{"compound": "GaAlB2Sb4", "space_group": "Pmm2", "system": "+2% isotropic strain within the (001) plane", "method": "r2SCAN meta-GGA", "longest distance from Sb to its first shell of neighbours [Å]": 2.623, "strain normal to the (001) plane [%]": -1.378}
{"compound": "In6N2P3Sb", "space_group": "Pm", "system": "-0.5% isotropic strain within the (010) plane", "method": "r2SCAN meta-GGA", "longest distance from Sb to its first shell of neighbours [Å]": 2.759, "strain normal to the (010) plane [%]": 0.484}
{"compound": "Al3PSb2", "space_group": "Imm2", "system": "+4.5% isotropic strain within the (001) plane", "method": "r2SCAN meta-GGA", "longest distance from Sb to its first shell of neighbours [Å]": 2.731, "strain normal to the (001) plane [%]": -4.541}